First-principles data

orthorhombic PaPt2Ga (Pnma) / r²SCAN / calculated density 15.30 g/cm3 / energy relative to competing phases 49 meV/atom / atomisation energy per atom 6.10 eV/atom / total DOS at the Fermi energy 0.81 per eV per atom
NaScP2S6 (Fdd2) / r²SCAN / calculated density 2.11 g/cm3 / energy relative to competing phases -49 meV/atom / atomisation energy per atom 3.98 eV/atom